First-principles data

Task: estimate the PBEsol+DMFT result for Ti₆CuP₂ in P6̄2m.
Answer: γ 20.448 mJ/(mol K²)